Within r²SCAN+rVV10, rhombohedral RbTbS<sub>2</sub> (R-3m, No. 166) (remark: 4f levels left out) is found to have a distance to the convex hull of 0.0 meV atom⁻¹ and a density of 4.72 g cm⁻³.
Within r2SCAN, orthorhombic Mg<sub>2</sub>ZrO<sub>4</sub> (Imma, No. 74) is found to have an electronic dielectric permittivity ε<sub>el</sub> (r2SCAN meta-GGA) of 3.44.
Ta-Ba-Si-O glass (cation ratio Ta:Ba:Si = 59:23:18) was studied in r²SCAN+rVV10 (remark: a learned potential made the glass), where its density equals 6.39 g cm⁻³.
The (01-11) surface of Mn2Fe7 (P-3m1) was studied in r2SCAN, where its surface energy γ equals 2.08 J m-2.
Within HSE06, the Hf 4f7/2 core level of HfZrO4 (P21) is found to have a core-level-to-VBM binding energy difference of 13.63 eV.
The (110) surface of Sr2SbBr (I41/amd) (9.2 Å film) was studied in PBEsol, where its E<sub>vac</sub> − E<sub>CBM</sub> equals 2.72 eV.
Within r²SCAN+rVV10, monoclinic C<sub>10</sub>H<sub>8</sub>AuCl<sub>2</sub>N<sub>3</sub>O<sub>3</sub> (C2/c, No. 15) is found to have an Au 5d orbital occupancy per atom of 8.9, an occupied Au 5d band center relative to the valence band maximum of -4.81 eV, a C 2p orbital occupancy per atom of 2.6, an occupied C 2p band center relative to the valence band maximum of -5.34 eV, an O 2p orbital occupancy per atom of 4.5 and an occupied O 2p band center relative to the valence band maximum of -2.89 eV.
Within r2SCAN, hexagonal ordered Hf<sub>2</sub>Sn<sub>0.5</sub>Si<sub>0.5</sub>C (P-6m2, No. 187) is found to have a Fermi-level density of states of 0.28 per eV per atom.
orthorhombic MgZn<sub>5</sub>Al (Pnma, No. 62) was studied in r2SCAN, where its Zn 3d orbital occupancy per atom equals 10, its barycentre of the filled part of the Zn 3d band referenced to the Fermi energy equals -8.13 eV, its Al 3p orbital occupancy per atom equals 3.5 and its barycentre of the filled part of the Al 3p band referenced to the Fermi energy equals -3.94 eV.
Within r2SCAN, monoclinic Rb<sub>3</sub>Sr<sub>2</sub>SbO<sub>6</sub> (C2/m, No. 12) is found to have an electron effective mass of 0.41 m0.
rhombohedral graphite (carbon) (R-3m, No. 166) was studied in r²SCAN+rVV10 (remark: metallic, and in good metals electrons carry most of the heat), where its bulk-to-shear modulus ratio equals 1.35, its v<sub>l</sub> equals 11.9 km/s, its shear wave velocity equals 7.30 km/s, its average sound velocity equals 8.06 km/s, its characteristic Debye temperature Θ equals 1164 K and its lower limit of lattice thermal conductivity equals 3.5 W/mK. Experiment gives C (cubic, Fd-3m) a transverse speed of sound of 12.304 km/s (0 K). Experiment gives C (diamond, Fd-3m) a longitudinal speed of sound of 18.1 km/s (298 K) and a Debye temperature of 2230 K (limit as T approaches 0 K).
monoclinic Y<sub>2</sub>Ni<sub>2</sub>Ir (C2/c, No. 15) was studied in r2SCAN, where its Fermi-level density of states equals 0.62 per eV per atom.
Within r2SCAN, the 119Sn Mössbauer parameters of monoclinic Y<sub>2</sub>Ag<sub>3</sub>SnSe<sub>6</sub> (C2/m, No. 12) is found to have a chemical isomer shift of tin relative to SnO<sub>2</sub> or CaSnO<sub>3</sub> of 2.92 mm/s, a tin quadrupole splitting Δ of -0.08 mm/s, a Sn-site V<sub>zz</sub> of 0.94 ×10²¹ V/m² and a quadrupole asymmetry parameter for tin of 0.19.
black dioptase (copper(II) metasilicate) (R-3, No. 148) was studied in r²SCAN+U+rVV10, where its B<sub>0</sub> equals 89 GPa.
trigonal Mg<sub>3</sub>Cd<sub>3</sub>Se<sub>5</sub>Te (P3m1, No. 156) was studied in PBEsol, where its ΔH<sub>f</sub> equals -0.84 eV atom⁻¹.
Within HSE06, monoclinic ordered Mg<sub>0.25</sub>Cd<sub>0.5</sub>Zn<sub>0.25</sub>Sb (Pc, No. 7) is found to have a theoretical min. direct gap of 0.75 eV.
Within r2SCAN, trigonal Hf<sub>3</sub>MoZn<sub>2</sub> (P-3m1, No. 164) is found to have a density of 11.73 g cm⁻³, an energy relative to the most stable decomposition products of 12 meV atom⁻¹, a cohesive energy of 4.82 eV atom⁻¹ and a Fermi-level density of states of 0.72 per eV per atom.
LaHf2N3 (P63mc) was studied in r2SCAN, where its ΔH<sub>f</sub> equals -1.77 eV atom⁻¹.
hexagonal LaPtGa (P-6m2, No. 187) was studied in r2SCAN, where its L* equals 75, its CIELAB a* equals 11, its CIELAB b* (+ yellow, − blue) equals 4 and its CIE 1976 a,b chroma equals 12.
Within BEEF-vdW, trigonal Ga<sub>5</sub>AlN<sub>3</sub>As<sub>3</sub> (P3m1, No. 156) ((0001) in-plane biaxial strain of +1.2%) is found to have an average DOS within approximately ±0.4 eV of the Fermi level of 0.106 states/eV per atom.
Within r²SCAN+rVV10, orthorhombic SrAl<sub>2</sub>Te<sub>2</sub>Se<sub>2</sub> (Cccm, No. 66) is found to have an average self-force constant of Sr of 47 N/m, an average self-force constant of Al of 157 N/m, an average self-force constant of Te of 111 N/m and an average self-force constant of Se of 112 N/m.
The 119Sn Mössbauer parameters of monoclinic Cu<sub>2</sub>In<sub>2</sub>Sn (C2/c, No. 15) was studied in r2SCAN, where its chemical isomer shift of tin relative to SnO<sub>2</sub> or CaSnO<sub>3</sub> equals 2.50 mm/s, its tin quadrupole splitting Δ equals -1.05 mm/s, its Sn-site V<sub>zz</sub> equals 12.6 ×10²¹ V/m² and its quadrupole asymmetry parameter for tin equals 0.11.
Within r2SCAN, rhombohedral CaVO<sub>3</sub> (R-3c, No. 167) is found to have a cell volume per atom of 10.7 A^3/atom.
triclinic SrZnF<sub>6</sub> (P-1, No. 2) was studied in r2SCAN, where its electron effective mass equals 2.80 m0.